First-principles data

Crystal & Symmetry & Case & Theory & Remark & Result & lab value \\
\hline
VMo2B2 & P4/mbm & - & r²SCAN & - & V/N 10.8 A^3/atom & - \\
AuAs₃Te₄ & I4/mmm, #139 & - & r2SCAN+rVV10 & - & Au 5d PDOS at EF (states/eV/Au atom) 0.18; As 4s PDOS at EF (states/eV/As atom) 0.031; As 4p PDOS at EF (states/eV/As atom) 0.47; Te 5s PDOS at EF (states/eV/Te atom) 0.038; Te 5p PDOS at EF (states/eV/Te atom) 0.35 & - \\
monoclinic zirconium oxide & P2₁/c, #14 & complex of chlorine incorporated on the oxygen sublattice and an oxygen self-interstitial & HSE06 & Cl_O–O_i(0) has rearranged away from the named sites & binding energy (neutral defects, isolated defects minus complex) 2.63 eV & - \\
Nb₅Sn & Cmmm, #65 & (100) facet, film thickness 6.9 Å & r²SCAN & - & mean NN distance 2.821 angstrom; film thickness (nucleus to nucleus) 4.760 angstrom; shortest interatomic distance d_min 2.776 angstrom & - \\
orthorhombic magnesium silicon nitride & Pna2₁, #33 & - & r²SCAN & - & calculated Kane energy at the minimum direct band gap 0.00 eV & - \\
La₆C₂NF₃ & C2/m, #12 & - & r²SCAN & - & R(450 nm) 19 %; R(550 nm) 20 %; R(633 nm) 21 %; R(650 nm) 23 % & - \\
amorphous Ge₀.₁₃As₀.₃₉S₀.₄₈ & - & - & HSE06 & a learned potential made the glass & calculated electronic gap not counting tail states 2.428 eV & - \\
FeCoSi & P63/mmc & - & PBEsol+DMFT & - & largest screened d-shell local moment in the paramagnetic phase 1.558 Bohr magnetons; maximum short-time (τ = 0) d-shell moment 2.176 Bohr magnetons; mass enhancement factor 3.083 & - \\
sphalerite (zinc(II) sulfide) & - & complex of silver incorporated on the zinc sublattice and sodium incorporated on the zinc sublattice & HSE06 & the host may rearrange around Ag_Zn–Na_Zn(+1) & (1+/0) thermodynamic transition level above the valence band edge 0.05 eV; donor ionization energy (1+/0) 3.32 eV & - \\
La₂Si₂O₇ (lanthanum pyrosilicate) & P1, #1 & zirconium incorporated on the lanthanum sublattice, site at 0.31 0.0 0.49, multiplicity 1, Wyckoff letter a & r2SCAN with HSE06 band edges & further charges may be stable & zero-phonon line energy E_ZPL for capture of a hole by the defect with charge 0 4.96 eV; relaxation energy E_rel (hole capture, initial charge 0) 1.10 eV; mean phonon energy ħω for hole capture at q = 0 69 meV; lower limit on the Huang–Rhys factor for hole capture by a center of charge 0 16.0; classical barrier ΔEb for non-radiative hole capture in the 0 charge state 3.37 eV; Eem (radiative h⁺ capture, initial charge 0) 3.86 eV & - \\
ordered In₀.₂Al₀.₈P₀.₈As₀.₂ & R3m, #160 & - & MACE-MPA-0 (machine-learned potential) & - & Voigt–Reuss–Hill shear modulus 39.39 GPa; VRH Young's modulus 102.8 GPa; elastic stiffness coefficient c11 150.4 GPa; elastic stiffness coefficient c12 61.14 GPa; elastic stiffness coefficient c13 51.01 GPa; elastic stiffness coefficient c33 161.4 GPa & - \\
ordered CdS₀.₂Te₀.₈ & R3m, #160 & -1.6% axial strain in the [1-100] direction & CHGNet 0.3.0 (machine-learned potential) & - & V/N 34.0 A^3/atom & - \\
CaFe₄Al₈ & I4/mmm, #139 & (100) facet, top layer Al, then Al and 4 Fe and, on the other side, top layer CaAl₄, then Al & r²SCAN & - & average surface formation energy 1.53 J/m2; mean direction-averaged surface stress (tensile positive) 1.2 N/m & - \\
ThMg₃₅B₇₂ & P6/mmm, #191 & - & LDA & - & formation energy from the elements -0.15 eV atom⁻¹ & - \\
ordered Mg₀.₇₅Zn₀.₂₅Te & P-43m, #215 & (210) facet, top layer a half-occupied layer of MgZn, then Te, from the bulk band edges & r2SCAN+rVV10 & - & surface ionization energy 6.08 eV & - \\
HfRh₆SiP₃ & P-6, #174 & - & r²SCAN & - & electric field gradient Vzz at P 4.74 ×10²¹ V/m²; P-site field-gradient asymmetry parameter 0.65 & - \\
xenotime-type gadolinium(III) arsenate & - & - & PBEsol+SOC & - & maximum site-projected spin moment 6.750 Bohr magnetons; largest orbital moment magnitude on any atom 0.014 Bohr magnetons & - \\
YVO₄ (yttrium vanadate) & I4₁/amd, #141 & - & LAK & - & formation energy from the elements -3.33 eV atom⁻¹ & - \\
Hf3NbO8 & Cmmm & - & SevenNet-0 (machine-learned potential) & - & lowest q = 0 optical phonon frequency ν_opt (minus sign if imaginary) -175.8 cm⁻¹ & - \\
Sr₃P₁₄ & P2₁/c, #14 & - & r²SCAN & - & energy above the convex hull 3 meV per atom; cohesive energy (E_coh) 3.67 eV atom⁻¹; density ρ 2.85 g/cm³ & - \\
TaNb₂Zn & P4mm, #99 & - & r²SCAN & - & average net Bader charge per Ta atom 0.26 e; average net Bader charge per Nb atom 0.21 e; average net Bader charge per Zn atom -0.69 e & - \\
SrZrWO₆ & P-31c, #163 & temp. 600 K & r²SCAN & - & constant-volume volumetric heat capacity ρc_v 2.62 MJ/(m³ K) & - \\
TlMoCl₆ & R-3m, #166 & - & r2SCAN+U+rVV10 & - & Curie temperature TC 11 K; TMF 16 K; Curie–Weiss θ 16 K; bandwidth of spin-wave excitations 17 meV; spin-wave stiffness 41 meV Å²; exchange stiffness 0.08 pJ/m & - \\
MgTe (magnesium telluride) & Pm-3n, #223 & - & r2SCAN+rVV10 & - & minimum Mg–Te interatomic distance 2.80 angstrom & - \\
ordered Cd₀.₅Hg₀.₅Se & P3m1, #156 & (3+3) SL & TASK & - & calculated band gap 0.48 eV & - \\
Li₄Mn₃Cr(PO₄)₄ & Pm, #6 & - & r2SCAN+U & - & manganese 3d occupation number per atom 5.2; centre of gravity of the occupied Mn 3d states with respect to the top of the valence band -3.83 eV; chromium 3d occupation number per atom 4.4; centre of gravity of the occupied Cr 3d states with respect to the top of the valence band -1.84 eV; phosphorus 3p occupation number per atom 1.1; centre of gravity of the occupied P 3p states with respect to the top of the valence band -8.12 eV & - \\
2H-aluminium nitride & - & r²SCAN-relaxed geometry & LC-ωPBE & - & calculated band gap 11.12 eV & band gap 6.3 eV (hexagonal) \\
Sc₂NiSi & Amm2, #38 & - & Meep, on r2SCAN & - & extinction ratio of the wire grid at 248 nm 24.8 dB; pass-axis transmittance of the wire grid at 248 nm 44 % & - \\
BaGa₂Se₂S₂ & Cccm, #66 & holes & HSE06 with spin–orbit coupling & - & (PF/τ)_max (300 K) 7.0 ×10¹⁰ W/(m K² s); (PF/τ)_max (600 K) 16 ×10¹⁰ W/(m K² s); (PF/τ)_max (900 K) 25 ×10¹⁰ W/(m K² s) & - \\
I4/m Hf5Te4(110) on C2/c CaGa4O7(110) & - & - & r2SCAN+rVV10 with HSE06 band edges & this method failed a lab check: a barrier's change between two metals on one substrate & electron Schottky barrier 0.449 eV; hole Schottky barrier 4.04 eV & - \\
InNbO₄ (indium orthoniobate) & C2/m, #12 & indium monovacancy & r2SCAN with HSE06 band edges & further charges may be stable & E_ZPL (electron capture, initial charge +1) 3.14 eV; lattice relaxation energy for electron capture by the +1 charge state 1.29 eV; mean phonon energy ħω for electron capture at q = +1 89 meV; lower bound on the Huang–Rhys factor S for electron capture in charge state +1 14.5; vertical emission energy for radiative electron capture by the +1 state 1.85 eV & - \\
PtAu₃ & - & slab cut parallel to the (11-20) plane, approximately 7 Å thick, {110} in cubic notation, with nickel replacing the outermost gold & r²SCAN & doubtful & work function φ 4.50 eV & - \\